{"compound": "Co2Rh3", "space_group": "C2/m", "method": "r2SCAN meta-GGA", "bulk resistivity times mean free path along the axis where the product is largest [×10⁻¹⁶ Ω m²]": 8.72, "current spin polarisation P [%]": -7}
{"compound": "I41/amd Mg2NF(001) on Im-3 IrP3(100)", "method": "r2SCAN+rVV10 with HSE06 band edges", "valence band step from IrP3 to Mg2NF [eV]": -2.13, "conduction band step from IrP3 to Mg2NF [eV]": 0.85}